DFT results

[HSE06] a-Si₃₁.₈Al₅.₆O₄₃.₈N₁₈.₈ (remark: a learned potential made the glass): calculated band gap including tail states = 4.903 eV
[r²SCAN] amorphous Si44Al40Ta16 oxide (remark: a learned potential made the glass): calculated band gap including tail states = 3.908 eV